- penroseite (NiSe₂): vdW-DF3-opt2 cell volume V 205.2 Å³, number of formula units Z 4
- Cs₂K₂Mg₄SbAs₃ [I4mm]: PET-OMAD-S (machine-learned potential) unit-cell volume 718.6 Å³, number of formula units Z 2